According to r²SCAN+rVV10, Cl3Li (space group P2_1/m) has a V/N of 22.2 Å³/atom.
According to r²SCAN with HSE06 band edges, a V_O center in Bi2O21S6 (space group P-1) (site 2i at 0.23 0.7 0.03) (remark: further charges may be stable) has a (0/-) acceptor level above the valence band of 3.90 eV and a (0/-) acceptor level below the conduction band of 2.05 eV.
At the DFT (r2SCAN) level, Ca2HgRh2 (space group Immm) shows a V/N of 21.5 Å³/atom.
At the r²SCAN+U and HSE06 level, nickel(II) aluminate (space group P4_122) shows a max. polar LO freq. of 855 1/cm.